DFT results

| formula | symmetry | method | remark | result |
|---|---|---|---|---|
| Ta2CrAg | P4/mmm | MACE-MPA-0 (machine-learned potential) | doubtful: it relaxed to a cell whose proportions differ from the given one's by over 8% | G$_{VRH}$ 48.87 GPa; Hill-averaged Young's modulus 129.4 GPa; elastic tensor component C$_{11}$ 222.6 GPa; elastic tensor component C$_{12}$ 55.50 GPa; elastic tensor component C$_{13}$ 100.4 GPa; elastic tensor component C$_{33}$ 151.1 GPa |
| Mg2TeS | Cmmm | HSE | - | G$_{VRH}$ 12.69 GPa; Hill-averaged Young's modulus 34.61 GPa; ν$_H$ 0.363; polycrystalline longitudinal sound velocity 4.446 km/s |